{"compound": "Mg₃Rh₂Pt", "space_group": "P4/mmm, no. 123", "method": "r2SCAN", "ħω_p (intraband, unscreened) [eV]": 6.02, "smallest principal value of unscreened ħω_p [eV]": 5.50, "lowest plasmon energy [eV]": 15.31, "−ε_1/ε_2 at 633 nm": 0.65, "opaque-surface solar absorptance α_sol [%]": 30, "visible light transmittance of a 10 nm film [%]": 31}